DFT results

- Ga4SiSb2Te (space group I-42m), temperature: 300, mass of: Si, mass: 72.6: Boltzmann equation in r²SCAN+rVV10, with Si's mass set to 72.6 relative coherence contribution to the lattice thermal conductivity at 300 K (BTE, r2SCAN, one element's mass changed) 0.76 %, four-phonon scattering fraction for heat-carrying modes at 300 K from the Boltzmann transport equation with r2SCAN and an altered atomic mass for one element 10.2 %, Λ50 at 300 K (phonon BTE, r2SCAN, mass of one element changed) 126.9 nm, lattice thermal conductivity along the a axis at 300 K from the Boltzmann transport equation in r2SCAN with the atomic mass of one element changed 13.42 W/m·K, b-direction κph at 300 K from the Peierls–Boltzmann equation at the r²SCAN level, with one element assigned a different atomic mass 13.42 W/m·K, κph ∥ c (300 K, phonon BTE, DFT-r2SCAN, modified mass for one element) 12.46 W/m·K
- kyawthuite (bismuth antimonate), temperature: 300, mass of: Bi, mass: 45.0: Boltzmann equation in r²SCAN, with Bi's mass set to 45 relative coherence contribution to the lattice thermal conductivity at 300 K (BTE, r2SCAN, one element's mass changed) 3.80 %, four-phonon scattering fraction for heat-carrying modes at 300 K from the Boltzmann transport equation with r2SCAN and an altered atomic mass for one element 6.1 %, Λ50 at 300 K (phonon BTE, r2SCAN, mass of one element changed) 38.5 nm, lattice thermal conductivity along the a axis at 300 K from the Boltzmann transport equation in r2SCAN with the atomic mass of one element changed 9.06 W/m·K, b-direction κph at 300 K from the Peierls–Boltzmann equation at the r²SCAN level, with one element assigned a different atomic mass 9.28 W/m·K, κph ∥ c (300 K, phonon BTE, DFT-r2SCAN, modified mass for one element) 11.62 W/m·K
- barium aluminum niobate (space group Fm-3m, #225), temperature: 300, grain: 20, mass of: Ba, mass: 87.6: Boltzmann equation in r²SCAN, with Ba's mass set to 87.6 relative coherence contribution to the lattice thermal conductivity at 300 K (BTE, r2SCAN, one element's mass changed) 6.11 %, four-phonon scattering fraction for heat-carrying modes at 300 K from the Boltzmann transport equation with r2SCAN and an altered atomic mass for one element 4.6 %, Λ50 at 300 K (phonon BTE, r2SCAN, mass of one element changed) 29.4 nm, lattice thermal conductivity along the a axis at 300 K from the Boltzmann transport equation in r2SCAN with the atomic mass of one element changed 8.66 W/m·K, b-direction κph at 300 K from the Peierls–Boltzmann equation at the r²SCAN level, with one element assigned a different atomic mass 8.66 W/m·K, κph ∥ c (300 K, phonon BTE, DFT-r2SCAN, modified mass for one element) 8.66 W/m·K
- RuSn (space group P213), temperature: 300, grain: 50, mass of: Sn, mass: 72.6: Boltzmann equation in r²SCAN, with Sn's mass set to 72.6 relative coherence contribution to the lattice thermal conductivity at 300 K (BTE, r2SCAN, one element's mass changed) 2.55 %, four-phonon scattering fraction for heat-carrying modes at 300 K from the Boltzmann transport equation with r2SCAN and an altered atomic mass for one element 4.3 %, Λ50 at 300 K (phonon BTE, r2SCAN, mass of one element changed) 21.4 nm, lattice thermal conductivity along the a axis at 300 K from the Boltzmann transport equation in r2SCAN with the atomic mass of one element changed 5.40 W/m·K, b-direction κph at 300 K from the Peierls–Boltzmann equation at the r²SCAN level, with one element assigned a different atomic mass 5.40 W/m·K, κph ∥ c (300 K, phonon BTE, DFT-r2SCAN, modified mass for one element) 5.40 W/m·K
- HfZrO4 (space group P21/c), temperature: 300, mass of: Hf, mass: 91.2: Boltzmann equation in r²SCAN, with Hf's mass set to 91.2 relative coherence contribution to the lattice thermal conductivity at 300 K (BTE, r2SCAN, one element's mass changed) 3.71 %, four-phonon scattering fraction for heat-carrying modes at 300 K from the Boltzmann transport equation with r2SCAN and an altered atomic mass for one element 5.7 %, Λ50 at 300 K (phonon BTE, r2SCAN, mass of one element changed) 29.6 nm, lattice thermal conductivity along the a axis at 300 K from the Boltzmann transport equation in r2SCAN with the atomic mass of one element changed 17.04 W/m·K, b-direction κph at 300 K from the Peierls–Boltzmann equation at the r²SCAN level, with one element assigned a different atomic mass 15.17 W/m·K, κph ∥ c (300 K, phonon BTE, DFT-r2SCAN, modified mass for one element) 17.65 W/m·K
- NaMgBr3 (space group Pnma), temperature: 300, mass of: Br, mass: 35.5: Boltzmann equation in r²SCAN, with Br's mass set to 35.5 relative coherence contribution to the lattice thermal conductivity at 300 K (BTE, r2SCAN, one element's mass changed) 42.00 %, four-phonon scattering fraction for heat-carrying modes at 300 K from the Boltzmann transport equation with r2SCAN and an altered atomic mass for one element 20.0 %, Λ50 at 300 K (phonon BTE, r2SCAN, mass of one element changed) 6.0 nm, lattice thermal conductivity along the a axis at 300 K from the Boltzmann transport equation in r2SCAN with the atomic mass of one element changed 1.03 W/m·K, b-direction κph at 300 K from the Peierls–Boltzmann equation at the r²SCAN level, with one element assigned a different atomic mass 1.04 W/m·K, κph ∥ c (300 K, phonon BTE, DFT-r2SCAN, modified mass for one element) 0.90 W/m·K